rev-vdW-DF2 run on MoVS4 [P-6m2] finished: cell volume (6 atoms) = 104.7 Å³, volume per atom = 17.46 Å³